Calculated properties

| crystal | symmetry | system | method | result |
|---|---|---|---|---|
| Ag₂AuGe₂Si₃P₆ | No. 8 | - | AMSET without the carriers' screening of phonons (r²SCAN's bands fitted to HSE06's, with spin-orbit coupling) | AMSET-predicted Seebeck coefficient α at nh = 10¹⁹ cm⁻³ and T = 900 K 482 uV/K; intrinsic hole–polar-phonon scattering rate at 900 K 46.4 per ps; Fröhlich scattering fraction for holes in the impurity-free crystal at 900 K 76 % |
| Tl₂ZnSiTe₄ | No. 121 | temperature: 900, bands: hse06, carriers: holes, doping: 19 | AMSET without the carriers' screening of phonons (r²SCAN's bands fitted to HSE06's, with spin-orbit coupling) | AMSET-predicted Seebeck coefficient α at nh = 10¹⁹ cm⁻³ and T = 900 K 449 uV/K; AMSET-calculated p-type power factor maximized over carrier concentration at 900 K 5.4 μW/(cm K²); AMSET best-axis power factor S²σ at optimal hole doping at 900 K 10.3 μW/(cm K²); p-type power factor anisotropy at 900 K (AMSET, best-axis peak over worst-axis value at the same doping) 3.0; maximum p-type thermoelectric figure of merit at 900 K (assumed κL) 0.38 |